formula  symmetry  method  result
rhombohedral RuIrF₆  R3̄  r²SCAN+rVV10  conventional cell volume (hexagonal axes) 284.4 Å³; number of atoms in the cell 24
hexagonal Mg₂Ni₃Zn  P6₃/mmc  r2SCAN meta-GGA  volume of the unit cell 160.9 Å³; number of atoms in the cell 12
tetragonal Cu₃Ni  P4/mmm  PET-OMat-S (machine-learned potential)  volume of the conventional unit cell 45.88 Å³; number of atoms in the cell 4
orthorhombic ScNiGa  Pnma  GGA-PBE  cell volume (Z = 4) 190.7 Å³
tetragonal Ta₂Pt₃  I4/mmm  GGA-PBEsol  unit cell volume 162.4 Å³; number of atoms in the cell 10; volume per atom 16.24 Å³
Na3TeH  Pm-3m  GGA-PBEsol  cell volume V (Z = 1) 103.7 Å³
orthorhombic Ba₂InAsTe₂  Pnma  r²SCAN+rVV10  cell volume (24 atoms) 854.4 Å³; volume per atom 35.60 Å³
orthorhombic TiTa₂W₃  Cmm2  PET-OMAD-S (machine-learned potential)  unit cell volume 196.6 Å³; number of atoms in the cell 12